## PbZrO3 (space group Cm)
HSE06 results
optical permittivity ε_opt: 5.17
refractive index: 2.27
double refraction: 0.053
sub-gap reflectivity R: 0.151
clamped-ion polarisability: 10.1 Å³ per formula unit
experimental value: PbZrO3 (Pbam): electronic permittivity 4.8, refractive index 2.2 (at 589 nm, greatest principal value)

## MgScGaS4 (space group Pnma)
HSE06 results
optical permittivity ε_opt: 5.34
refractive index: 2.31
double refraction: 0.163
sub-gap reflectivity R: 0.157
clamped-ion polarisability: 20.6 Å³ per formula unit